Within DFT (LDA), an ultrathin sheet of beta-GaTe (2-layer slab) is found to have a cleavage energy E_cl of 0.2 J/m^2.
KNa(BF4)2 (R32) was studied in DFT-r2SCAN, where its ε_∞ (r2SCAN) equals 1.71.
CaCN2 (#166) was studied in DFT-PBEsol (remark: doubtful: the k-mesh, or the interpolation on it, may be too coarse), where its direction-averaged CLTE at 300 K equals 9.140 ppm/K, its linear thermal expansivity normal to the c-axis at 300 K equals 13.48 ppm/K, its linear expansion coefficient α_∥c at 300 K equals 0.457 ppm/K and its mean Gruneisen parameter ⟨γ⟩ (300 K) equals 0.958.
Within HSE06+D3, YSbBr6 (#162) is found to have a calculated lowest direct bandgap of 3.31 eV, a ρ_calc of 4.23 g cm⁻³ and a decomposition energy (negative if stable) of 83 meV atom⁻¹.
Within DFT-HSE06, Cu4HfS3 (#215) is found to have a ΔH_f of -0.6 eV per atom.
Within r²SCAN+U fit to orders, MnO (P63/mmc) (transition: Néel) is found to have a Weiss temperature θ from a fit to spin-configuration energies of -512 K, a magnon bandwidth W from a fit to the energies of magnetic configurations of 35 meV and a spin-wave velocity (total-energy mapping) of 12.9 km/s. Experiment gives MnO (fcc, Fm-3m) a Curie-Weiss temperature of -610 K.
Within r²SCAN+rVV10, Be2GeF6 (C2) is found to have a static dielectric constant of 6.
Within r²SCAN+D4, Si5N2S2Cl10 (P1) is found to have a magnetic moment of 0.0 μ_B/atom.
Within LDA (VWN), a thin (110)-oriented layer of MnRh (~8 Å thick, outermost Mn replaced by Re) is found to have a magnetic moment of 0.6 μ_B/atom.
tetragonal BaO2 was studied in r²SCAN+rVV10, where its magnetic moment equals 0.0 μ_B/atom.
KMgP (#129) (carriers: electrons) was studied in PBEsol, with the gap widened to HSE06's, where its ion-clamped dielectric constant (E_g increased to the HSE06 value) equals 5.4 and its ε_static (E_g widened to the HSE06 value) equals 10.6.
K2CrS2 (#72) was studied in r²SCAN+rVV10, where its ΔH_f equals -1.1 eV per atom.
zinc-blende BeSe (F-43m) (-2.4% uniaxial strain along [110]) was studied in DFT-PBEsol, where its bulk modulus K equals 84 GPa. Experiment gives unstrained BeSe (F-43m) a bulk modulus of 92.2 GPa.
Gd2Fe6Be11 (R-3m) was studied in DFT-r2SCAN, where its ρ_calc equals 5.79 g cm⁻³, its decomposition energy (negative if stable) equals 177 meV atom⁻¹, its E_coh equals 4.12 eV per atom and its density of states at the Fermi level equals 0.48 per eV per atom.
CdAs2 (#98) was studied in r²SCAN+rVV10, where its magnetic moment equals 0.0 μ_B/atom.
TaW2ReSe8 (Pmm2) was studied in PBE+D3(BJ), where its cell parameter a equals 3.329 Å, its lattice parameter b equals 12.46 Å and its unit cell dimension c equals 5.732 Å.